{"formula": "trigonal PaPb2Rb3O6", "sg": "P-3m1, No. 164", "xc": "DFT (r2SCAN)", "quadrupole coupling size (O) [MHz]": 3.32, "highest NQR line (O) [MHz]": 0.995}
{"formula": "hexagonal Zn2Ni3Ca", "sg": "P6/mmm, No. 191", "xc": "DFT (r2SCAN)", "elastic constant (C11) [GPa]": 175, "elastic constant (C12) [GPa]": 63.1, "elastic constant (C13) [GPa]": 85.5, "elastic constant (C33) [GPa]": 228, "elastic constant (C44) [GPa]": 63.1}
{"formula": "tetragonal Mg3CaSiN4", "sg": "I4_1/a, No. 88", "case": "aluminum incorporated on the magnesium sublattice (Al_Mg), 16f site at (0.03, 0.09, 0.56)", "xc": "DD-RSH-CAM", "transition level above valence band (+1/0) [eV]": 4.05, "transition level below conduction band (+1/0) [eV]": 0.30, "transition level above valence band (0/-1) [eV]": 4.22, "transition level below conduction band (0/-1) [eV]": 0.13}
{"formula": "trigonal ZnAuLaP2", "sg": "P3m1, No. 156", "xc": "hybrid DFT (HSE06)", "calculated least direct gap [eV]": 0.45, "calculated band gap with spin-orbit coupling [eV]": 0.23, "calculated least direct gap with spin-orbit coupling [eV]": 0.42}
{"formula": "trigonal CsHoSe2O8", "sg": "P-3, No. 147", "xc": "DFT (r2SCAN)", "remark": "4f levels left out", "energy above hull [meV/atom]": 0.0, "density [g/cm³]": 4.24}
{"formula": "monoclinic RbFrO2", "sg": "C2/c, No. 15", "xc": "r2SCAN+rVV10 shifted to the HSE06 gap", "refractive index at long wavelengths": 1.74, "electronic permittivity": 3.01, "refractive index at 589 nm": 1.78, "birefringence at long wavelengths": 0.104, "birefringence at 589 nm": 0.118, "Abbe number": 23}
{"formula": "orthorhombic NpPb2S4", "sg": "Pbam, No. 55", "xc": "r2SCAN+rVV10", "mean Bader basin volume (Pb) [Å³]": 25.1, "mean Bader basin volume (Np) [Å³]": 19.3, "mean Bader basin volume (S) [Å³]": 28.8}
{"formula": "trigonal GaYI", "sg": "P-3m1, No. 164", "xc": "PBEsol with spin–orbit coupling", "phonon energy below which half of the resistivity at 77 K lies [meV]": 14}
{"formula": "hexagonal Zn2Rh3La", "sg": "P6/mmm, No. 191", "xc": "DFT (r2SCAN)", "unscreened plasma energy of free electrons [eV]": 4.35, "least unscreened plasma energy over polarisations [eV]": 3.56, "lowest plasmon [eV]": 8.14, "plasmonic quality −ε1/ε2 at 633 nm": 0.51, "sunlight absorbed by an opaque piece [%]": 36, "daylight through a 10 nm film [%]": 29}
{"formula": "ZrN(100)–1L-GaSe interface", "xc": "r2SCAN+rVV10", "remark": "the sheet didn't stay whole", "unrelaxed work of separation [J/m²]": 1.22, "spacing [Å]": 2.89, "work function of the contact [eV]": 2.20, "change of vacuum level on adding the sheet [eV]": 1.66}
{"formula": "tetragonal ZnNi5S", "sg": "P4/mmm, No. 123", "xc": "DFT (r2SCAN)", "elastic constant (C11) [GPa]": 285, "elastic constant (C12) [GPa]": 161, "elastic constant (C13) [GPa]": 139, "elastic constant (C33) [GPa]": 288, "elastic constant (C44) [GPa]": 89.6, "elastic constant (C66) [GPa]": 117}
{"formula": "tetragonal ordered Hg0.5Cd0.5Te", "sg": "P-4m2, No. 115", "case": "mercury monovacancy (V_Hg)", "xc": "r2SCAN+rVV10 with HSE06 band edges", "transition level above valence band (0/-2) [eV]": 0.25, "transition level below conduction band (0/-2) [eV]": 0.47}
{"formula": "trigonal ZrSeS", "sg": "P3m1, No. 156", "xc": "DFT (r2SCAN)", "refractive indices for light polarised (across c)": 3.384, "refractive indices for light polarised (along c)": 2.374}
{"formula": "orthorhombic Na3Ti2O10P2F", "sg": "Fmm2, No. 42", "xc": "r2SCAN shifted to the HSE06 gap", "refractive index at long wavelengths": 1.70, "electronic permittivity": 2.90, "refractive index at 589 nm": 1.73, "birefringence at long wavelengths": 0.105, "birefringence at 589 nm": 0.110, "Abbe number": 42}
{"formula": "rhombohedral In2Zn15La2", "sg": "R-3m, No. 166", "xc": "DFT (r2SCAN)", "mean Bader charge (La) [e]": 1.37, "mean Bader charge (Zn) [e]": -0.17, "mean Bader charge (In) [e]": -0.10}
{"formula": "tetragonal PdNiLaSb2", "sg": "P4/nmm, No. 129", "xc": "DFT (r2SCAN)", "mean interband ε2 from 800 to 2500 nm": 31}